| Formula | Space group | Case | Functional | Result |
|---|---|---|---|---|
| orthorhombic ordered Sn0.25Si0.75 | Imm2, #44 | uniaxially strained by -1.6% along [001] | HSE06 | longest center-to-vertex distance in the Si coordination polyhedron 2.543 angstrom; mean transverse strain ε_trans 0.327 % |
| orthorhombic PdSi | - | -2.4% equibiaxial strain in (100) | r2SCAN | longest center-to-vertex distance in the Si coordination polyhedron 2.765 angstrom; strain perpendicular to the (100) plane 2.768 % |
| monoclinic ordered Si2.5Sn1.5C | Cm, #8 | at 10 GPa | r2SCAN | longest center-to-vertex distance in the Si coordination polyhedron 2.698 angstrom; ΔV/V -9.196 % |
| monoclinic CoInSi | P2_1/m, #11 | +2% equibiaxial strain in (010) | r2SCAN | longest center-to-vertex distance in the Si coordination polyhedron 2.531 angstrom; strain perpendicular to the (010) plane -1.885 % |